First-principles data

With r²SCAN, we obtain for NaThON [R-3m] a conventional cell volume (hexagonal axes, 24 atoms) of 369.4 Å³. Calculations on Mg2LaNbO6 [C2/m] with MACE-MPA-0 (machine-learned potential) yield a conventional cell volume of 277.9 Å³ and a number of formula units Z of 2.